Calculated properties

r2SCAN+rVV10 gives monoclinic C12H19NO6 (P21, no. 4) a field gradient Vzz (N) of -10.2 ×10²¹ V/m², a field gradient's asymmetry (N) of 0.27, a quadrupole coupling size (N) of 5.06 MHz and a highest NQR line (N) of 4.14 MHz.
r2SCAN+rVV10 gives trigonal LiTl2RuCl6 (P-3m1, no. 164) a field gradient Vzz (Ru) of 16.4 ×10²¹ V/m², a field gradient's asymmetry (Ru) of 0.93, a quadrupole coupling size (Ru) of 182 MHz, a highest NQR line (Ru) of 48.7 MHz, a field gradient Vzz (Cl) of 13.5 ×10²¹ V/m² and a field gradient's asymmetry (Cl) of 0.26.